Computed values

tetragonal Nb4Ni4SiGe3 (I4mm, no. 107)
functional: SevenNet-0 (machine-learned potential)
min. optical phonon freq. at Γ (imag. as negative): 56.86 cm^-1

BaRhSbO6 (P312)
functional: r2SCAN + spin-orbit coupling
magnetic anisotropy constant K: -5.61 MJ/m³
MCA energy: -4.9 meV per magnetic atom

trigonal ordered GaSe0.5S0.5 (P-3m1, no. 164), 2D slab, thickness of 3 layers
functional: rVV10
remark: doubtful
surface electron affinity (EA): 4.0 eV

rhombohedral RbTbO2 (R-3m, no. 166)
functional: r2SCANh
remark: without LO-TO splitting
highest phonon wavenumber at q = 0 (without LO–TO splitting): 483 cm^-1

Nb0.75V2.25B4 (Immm, no. 71), statistically disordered mixed crystal
functional: r²SCAN
atomic volume: 9 Å³ per atom

tetragonal TiAu8 (I4/mmm, no. 139), Pd_Au (next to 11 Au and 1 Ti), 1 in every 24 substituted
functional: DFT-LDA
remark: doubtful: it includes the strain energy of another functional's geometry
ΔE_sub: -0.3 eV

monoclinic ordered MnGe0.5Si0.5 (P2_1, no. 4)
functional: r²SCAN
D_calc: 6.92 g/cm^3
ΔE vs. competing phases: 112 meV/atom
cohesive energy per atom: 3.92 eV/atom
total density of states (TDOS) at E_F: 0.35 per eV per atom

monoclinic Mg2Cr2O7 (C2/m, no. 12)
functional: r2SCAN+U
principal component of the electric field gradient at the magnesium site: 0.52 ×10²¹ V/m²
EFG asymmetry (Mg): 0.67
Mg quadrupolar coupling magnitude: 2.50 MHz
maximum magnesium nuclear quadrupole resonance (NQR) frequency: 0.698 MHz
principal component of the electric field gradient at the chromium site: -0.73 ×10²¹ V/m²
EFG asymmetry (Cr): 0.62

trigonal Cs3Ag2AcF9 (P-3m1, no. 164)
functional: r²SCAN
magnetization M: 0.1 μ_B/atom

Ag2ZnSnTeS3 (Cm)
functional: r2SCAN+rVV10
E_form: -0.4 eV/atom

rhombohedral Sc3AlO6 (R-3, no. 148)
functional: r²SCAN
magnetization M: 0.0 μ_B/atom

orthorhombic Y3BO6 (Cmc2_1, no. 36)
functional: r²SCAN
ΔE_hull: 76 meV/atom
cohesive energy per atom: 7.11 eV/atom
D_calc: 5.10 g/cm^3

rocksalt BaO (Fm-3m, no. 225), Li_i, at the allowed chemical potentials that minimize its formation energy
functional: r2SCAN with HSE06 band edges
E_form at the VBM (q = +1): -1.65 eV
E_form at the VBM (q = 0): 1.67 eV

orthorhombic PrLuSe3 (Cmcm, no. 63)
functional: rVV10
E_form: -1.8 eV/atom

tetragonal Mg4Hf12ON15 (I4/mmm, no. 139), NM calculation
functional: r²SCAN
E_form: -1.9 eV/atom

orthorhombic CeFe3B2 (Cmmm, no. 65)
functional: r²SCAN
volume-normalized absorption cross section of a small nanosphere in water (400–700 nm): 14 μm²/μm³
volume-normalized absorption cross section of a small nanosphere in water (700–1350 nm): 4.2 μm²/μm³

CdGa2O4 (Pnma)
functional: HSE
smallest HSE06 direct gap between the first and second conduction bands near the band edge (up to 5 eV): 2.25 eV

La4Ir2F (Fd-3m)
functional: r²SCAN
E_form: -1.4 eV/atom

SrLaI5 (P21/m)
functional: r2SCAN+rVV10
average partial charge on strontium by Bader partitioning: 1.55 e
average partial charge on lanthanum by Bader partitioning: 1.86 e
average partial charge on iodine by Bader partitioning: -0.68 e

Bi2Te3 on MoSSe
functional: r2SCAN+rVV10
interface binding energy: 15.34 meV/Å^2
interlayer spacing: 3.592 angstrom

BaCu2F8 (C2), at 300 K
functional: r²SCAN
median phonon MFP for thermal transport: 6.6 nm
median phonon group velocity (heat-carrying modes): 1.9 km/s
median lifetime of heat-carrying phonons: 2.9 ps

monoclinic Zr2CoP (P2_1/m, no. 11)
functional: r²SCAN
magnetization M: 0.0 μ_B/atom

orthorhombic ordered W0.5Mo0.5S2 (Amm2, no. 38), Re_Mo
functional: r2SCAN+rVV10 with HSE06 band edges
charge-state transition level (+/0) referenced to the VBM: 1.17 eV
charge-state transition level (+/0) under the CBM: 0.36 eV

V2O5 (Cc)
functional: r2SCAN + spin-orbit coupling
intrinsic electrical conductivity in the most conductive direction divided by the relaxation time at 900 K: 0.00013 ×10¹⁸ per Ω m s
undoped σ/τ along the second-best conducting axis at 900 K: 5.2e-05 ×10¹⁸ per Ω m s
smallest eigenvalue of the σ/τ tensor at zero doping and 900 K: 3.4e-05 ×10¹⁸ per Ω m s